{"formula": "δ-NiIn", "sg": "Pm-3m", "xc": "r²SCAN", "ω_p [eV]": 7.0, "Fermi velocity v_F (rms) [×10⁶ m/s]": 0.81, "Fermi-level density of states g(E_F) summed over spin [per eV per atom]": 0.43, "λ_e-ph": 0.36, "λ_tr": 0.45, "phonon energy at 50% of the integrated transport EPC strength λ_tr [meV]": 10}
{"formula": "ScZrN₂", "sg": "R3̄m", "xc": "r²SCAN", "ω_p [eV]": 6.5, "Fermi velocity v_F (rms) [×10⁶ m/s]": 0.89, "Fermi-level density of states g(E_F) summed over spin [per eV per atom]": 0.24, "λ_e-ph": 0.54, "λ_tr": 0.66, "phonon energy at 50% of the integrated transport EPC strength λ_tr [meV]": 38}